Simulation summary

Crystal  Symmetry  Functional  Result
tetragonal Sr10Bi4O3  #139  r2SCAN+rVV10  DOS(E_F) (with SOC) 0.38 per eV per atom
monoclinic La4RhTe2Se  #10  r2SCAN+rVV10  DOS(E_F) (with SOC) 0.71 per eV per atom
trigonal Hg3NbF6  #162  r2SCAN+rVV10  DOS(E_F) (with SOC) 0.09 per eV per atom
orthorhombic Co2RhIr2  #65  DFT (r2SCAN)  DOS(E_F) (with SOC) 1.06 per eV per atom; E_coh with spin-orbit coupling 5.42 eV per atom
tetragonal AmScSb  #129  r2SCAN+rVV10  DOS(E_F) (with SOC) 0.79 per eV per atom
orthorhombic YIrCu  #74  DFT (r2SCAN)  DOS(E_F) (with SOC) 0.45 per eV per atom; E_coh with spin-orbit coupling 5.39 eV per atom
tetragonal BiTh4Te3  #123  r2SCAN+rVV10  DOS(E_F) (with SOC) 0.55 per eV per atom
orthorhombic NbTe3  #63  r2SCAN+rVV10  DOS(E_F) (with SOC) 0.35 per eV per atom
tetragonal Ta8Fe  #139  DFT (r2SCAN)  DOS(E_F) (with SOC) 1.04 per eV per atom; E_coh with spin-orbit coupling 7.17 eV per atom
CuCoMnTe3  P21/m  r2SCAN+rVV10  DOS(E_F) (with SOC) 0.32 per eV per atom
Bi2MnRuO8  Cmmm  r2SCAN+U  DOS(E_F) (with SOC) 0.16 per eV per atom
monoclinic NbAuGa  #11  DFT (r2SCAN)  DOS(E_F) (with SOC) 0.34 per eV per atom
Sc8Ge3SiTe4  R-3m  DFT (r2SCAN)  DOS(E_F) (with SOC) 0.14 per eV per atom
tetragonal CaRuSn  #129  DFT (r2SCAN)  DOS(E_F) (with SOC) 0.31 per eV per atom
monoclinic La2Rh2Au3  #12  DFT (r2SCAN)  DOS(E_F) (with SOC) 0.42 per eV per atom
orthorhombic Pb2BiUO8  #65  DFT (r2SCAN)  DOS(E_F) (with SOC) 0.24 per eV per atom
cubic ScHfRhIr  #216  DFT (r2SCAN)  DOS(E_F) (with SOC) 0.62 per eV per atom; E_coh with spin-orbit coupling 6.47 eV per atom
hexagonal PaCoGeH  #187  DFT (r2SCAN)  DOS(E_F) (with SOC) 0.34 per eV per atom
tetragonal CeIrAl4Si2  #123  DFT (r2SCAN)  DOS(E_F) (with SOC) 0.30 per eV per atom
hexagonal Hf2Co12P7  #174  DFT (r2SCAN)  DOS(E_F) (with SOC) 0.29 per eV per atom; E_coh with spin-orbit coupling 5.05 eV per atom
monoclinic HfAuZn11  #12  DFT (r2SCAN)  DOS(E_F) (with SOC) 0.21 per eV per atom
NiAgSb2  P-3m1  DFT (r2SCAN)  DOS(E_F) (with SOC) 0.32 per eV per atom
MgMn2Au9  P4/mmm  DFT (r2SCAN)  DOS(E_F) (with SOC) 0.37 per eV per atom
Sr6Pd3Pt  P21/m  DFT (r2SCAN)  DOS(E_F) (with SOC) 0.41 per eV per atom
monoclinic HTeSe2  #12  r2SCAN+rVV10  DOS(E_F) (with SOC) 0.20 per eV per atom
monoclinic Ag5TeO5  #12  DFT (r2SCAN)  DOS(E_F) (with SOC) 0.07 per eV per atom
Ho5Au2Sb  I4/mcm  DFT (r2SCAN)  DOS(E_F) (with SOC) 0.78 per eV per atom
monoclinic Nb4Mo2Sn3C3  #15  DFT (r2SCAN)  DOS(E_F) (with SOC) 0.54 per eV per atom
Mg4PtAu3  P4/mmm  DFT (r2SCAN)  DOS(E_F) (with SOC) 0.28 per eV per atom
hexagonal Y3IrAgAuIn3  #174  DFT (r2SCAN)  DOS(E_F) (with SOC) 0.47 per eV per atom
Ca2PtAs2  C2/m  DFT (r2SCAN)  DOS(E_F) (with SOC) 0.30 per eV per atom
tetragonal LaAuIn6  #123  DFT (r2SCAN)  DOS(E_F) (with SOC) 0.24 per eV per atom